First-principles data

| Crystal | Symmetry | Functional | Remark | Result |
|---|---|---|---|---|
| YPt2Al4 | Pnma | DFT-r2SCAN | - | elastic modulus c11 211 GPa; elastic modulus c12 77.7 GPa; elastic modulus c13 99.3 GPa; elastic modulus c22 249 GPa; elastic modulus c23 95.8 GPa; elastic modulus c33 163 GPa |
| BiSn4S7 | Cm | r2SCAN+rVV10 | - | elastic modulus c44 16.4 GPa; elastic modulus c55 17.9 GPa; elastic modulus c66 37.9 GPa; elastic modulus c15 -1.2 GPa; elastic modulus c25 2.0 GPa; elastic modulus c35 3.5 GPa |
| SrV4O10 | Cm | r2SCAN+U | - | elastic modulus c46 2.7 GPa |
| OsSi2 | Cmce | DFT-r2SCAN | - | elastic modulus c11 339 GPa; elastic modulus c12 148 GPa; elastic modulus c13 124 GPa; elastic modulus c22 434 GPa; elastic modulus c23 137 GPa; elastic modulus c33 411 GPa |
| ScSnO2F | P4mm | DFT-r2SCAN | - | elastic modulus c11 148 GPa; elastic modulus c12 67.5 GPa; elastic modulus c13 48.5 GPa; elastic modulus c33 38.8 GPa; elastic modulus c44 22.3 GPa; elastic modulus c66 93.2 GPa |
| ZrCoRhSi2 | I-4m2 | DFT-r2SCAN | - | elastic modulus c11 292 GPa; elastic modulus c12 114 GPa; elastic modulus c13 116 GPa; elastic modulus c33 341 GPa; elastic modulus c44 106 GPa; elastic modulus c66 135 GPa |
| Y2RhAgGa4 | Amm2 | DFT-r2SCAN | - | elastic modulus c44 42.9 GPa; elastic modulus c55 58.2 GPa; elastic modulus c66 81.4 GPa |
| MgNiP2O7 | C2 | PBEsol+U | - | elastic modulus c11 229 GPa; elastic modulus c12 66.1 GPa; elastic modulus c13 94.2 GPa; elastic modulus c22 216 GPa; elastic modulus c23 118 GPa; elastic modulus c33 224 GPa |
| BaSr4Pd | C2/c | DFT-r2SCAN | - | elastic modulus c46 1.3 GPa |
| Ba4AsO | Cm | r2SCAN+rVV10 | - | elastic modulus c11 18.3 GPa; elastic modulus c12 11.7 GPa; elastic modulus c13 6.3 GPa; elastic modulus c22 31.6 GPa; elastic modulus c23 12.8 GPa; elastic modulus c33 21.1 GPa |
| Ti2Mn2Fe2GeSi | P-4m2 | DFT-r2SCAN | - | elastic modulus c11 229 GPa; elastic modulus c12 31.5 GPa; elastic modulus c13 120 GPa; elastic modulus c33 143 GPa; elastic modulus c44 100 GPa; elastic modulus c66 12.6 GPa |
| Co2Ir | Cm | DFT-r2SCAN | - | elastic modulus c11 433 GPa; elastic modulus c12 160 GPa; elastic modulus c13 190 GPa; elastic modulus c22 426 GPa; elastic modulus c23 196 GPa; elastic modulus c33 400 GPa |
| TlC4O2F2 | P-1 | DFT-r2SCAN | - | elastic modulus c44 11.4 GPa; elastic modulus c55 6.0 GPa; elastic modulus c66 5.6 GPa; elastic modulus c14 -0.5 GPa; elastic modulus c15 -1.3 GPa; elastic modulus c16 -2.2 GPa |
| Ca2Pd2Zn3 | C2/m | DFT-r2SCAN | - | elastic modulus c44 44.7 GPa; elastic modulus c55 28.4 GPa; elastic modulus c66 24.9 GPa; elastic modulus c15 3.9 GPa; elastic modulus c25 7.2 GPa; elastic modulus c35 15.7 GPa |
| BaTi6O12 | P-1 | r2SCAN+U | - | elastic modulus c24 12.2 GPa; elastic modulus c25 -13.9 GPa; elastic modulus c26 20.3 GPa; elastic modulus c34 -4.2 GPa; elastic modulus c35 7.9 GPa; elastic modulus c36 -15.7 GPa |
| La2IrZn | P21/m | DFT-r2SCAN | elastically unstable | elastic modulus c46 -5.4 GPa |
| Ca2Mg3 | P4/mmm | DFT-r2SCAN | - | elastic modulus c11 34.5 GPa; elastic modulus c12 22.9 GPa; elastic modulus c13 25.7 GPa; elastic modulus c33 35.6 GPa; elastic modulus c44 29.4 GPa; elastic modulus c66 23.7 GPa |
| ScIrSi | Pnma | DFT-r2SCAN | - | elastic modulus c11 272 GPa; elastic modulus c12 89.2 GPa; elastic modulus c13 139 GPa; elastic modulus c22 306 GPa; elastic modulus c23 154 GPa; elastic modulus c33 299 GPa |
| Ta3Ni2Si | Fd-3m | DFT-r2SCAN | - | elastic modulus c11 296 GPa; elastic modulus c12 182 GPa; elastic modulus c44 90.7 GPa |
| YZrAs2 | R-3m | DFT-r2SCAN | - | elastic modulus c11 183 GPa; elastic modulus c12 51.3 GPa; elastic modulus c13 73.2 GPa; elastic modulus c33 164 GPa; elastic modulus c44 86.6 GPa; elastic modulus c14 29.6 GPa |
| Ga4SnS7 | Pc | DFT-r2SCAN | - | elastic modulus c46 0.2 GPa |
| Rb5Li6B11O22 | C2 | DFT-r2SCAN | - | elastic modulus c11 85.9 GPa; elastic modulus c12 42.9 GPa; elastic modulus c13 26.7 GPa; elastic modulus c22 80.6 GPa; elastic modulus c23 40.4 GPa; elastic modulus c33 86.7 GPa |
| BiIn3S4 | Cc | r2SCAN+rVV10 | - | elastic modulus c44 11.5 GPa; elastic modulus c55 17.8 GPa; elastic modulus c66 18.2 GPa; elastic modulus c15 0.8 GPa; elastic modulus c25 -5.4 GPa; elastic modulus c35 -8.0 GPa |
| Ti2CoRhAs2 | Pm | DFT-r2SCAN | - | elastic modulus c46 12.0 GPa |